Simulation summary

vdW-DF gives LuPo [Fm-3m] (remark: without LO-TO splitting) a top zone-centre optical mode of 104 cm-1. r2SCAN+rVV10 gives the hexagonal VB$_2$(10-11)/cubic CdS(110) interface a minimum distance across the interface d$_{min}$ of 1.87 Å and an interface dipole of 0.498 eV. HSE06 gives chlorine incorporated on the oxygen sublattice ($\mathrm{Cl_{O}}$) in CuBO$_2$ [I-42d] (remark: further charges may be stable) a transition level (1-/1+) above E$_v$ of 2.72 eV and a transition level (1-/1+) below E$_c$ of 0.18 eV. r²SCAN predicts that L12 TiZn$_3$ has a λ at the reflectance dip of 460 nm and a reflectance R(λ$_{dip}$) of 35 %. r²SCAN predicts that SrCuP$_2$O$_7$ [P2$_1$/c] (at 300 K) has a cutoff frequency for 50% of the phonon heat transport in 100 nm grains of 62 cm-1 and a cutoff frequency for 90% of the phonon heat transport in 100 nm grains of 181 cm-1. r²SCAN predicts that Ag$_2$CdZn$_3$Ga$_2$S$_8$ [P1] has a shear modulus of 25 GPa and an E-modulus of 68 GPa. DD-r2SCANH predicts that cubic double perovskite Ba$_2$HoTaO$_6$ (remark: 4f levels left out) has a theoretical bandgap of 5.95 eV. r2SCAN with spin–orbit coupling gives Fe$_3$Sb [Fm-3m] an antimony orbital moment m$_{orb}$ for S ∥ a of 0.004 μB. r²SCAN gives W$_2$Ru$_5$Ir [Amm2] a 450 nm reflectance of 62 %, a 550 nm reflectance of 62 %, a 633 nm reflectance of 60 % and a 650 nm reflectance of 59 %. r²SCAN predicts that a neutral vacancy on the niobium sublattice ($\mathrm{V_{Nb}}$) in LaNbO$_3$(TeO$_3$) [P-1] (site 2i at 0.32 0.04 0.8, Nb-rich) has a ΔE$_f$ of 12.90 eV. r2SCAN+rVV10 gives C12H10N4O3 [P-1] a mean atomic volume of 9.3 Å³ per atom. When RbMnCl3 (P63/mmc) is measured, the refractive index is 1.7099 (hexagonal, at 546.1 nm, along c). r2SCAN+U+rVV10 and HSE06 gives 6H-RbMnCl$_3$ (remark: has imaginary modes) a high-frequency dielectric constant of 2.93, an ionic permittivity of 6.34, a refr. index of 1.71, a refractive index anisotropy (Δn) of 0.018, a normal-incidence reflectivity from ε$_∞$ of 0.069 and an optical polarizability of 12.1 Å³ per formula unit. r2SCAN+rVV10 gives SiSeS [Ima2] a phonon contribution to the Helmholtz free energy (T = 50 K) of 47 meV atom⁻¹, a phonon contribution to the Helmholtz free energy (T = 100 K) of 43 meV atom⁻¹, a phonon contribution to the Helmholtz free energy (T = 200 K) of 25 meV atom⁻¹, a phonon contribution to the Helmholtz free energy (T = 600 K) of -121 meV atom⁻¹ and a phonon contribution to the Helmholtz free energy (T = 1000 K) of -338 meV atom⁻¹. r²SCAN gives InRh2Te3 [P-3m1] an interband part of Im ε(ω) at a photon energy of 0.5 eV of 60, an interband part of Im ε(ω) at a photon energy of 0.75 eV of 47, an interband part of Im ε(ω) at a photon energy of 1 eV of 32, an interband part of Im ε(ω) at a photon energy of 1.25 eV of 21, an interband part of Im ε(ω) at a photon energy of 1.5 eV of 21 and an interband part of Im ε(ω) at a photon energy of 2 eV of 18. r²SCAN gives NaAlGe [P4/nmm] a 450 nm reflectance of 53 %, a 550 nm reflectance of 43 %, a 633 nm reflectance of 39 % and a 650 nm reflectance of 39 %. r²SCAN gives BaSrZr$_2$O$_6$ [P-6m2] a harmonic average of the effective mass of holes over crystal directions of 1.921 m_e and an ω$_{max}$(Γ) of the simulation cell of 852.6 cm-1.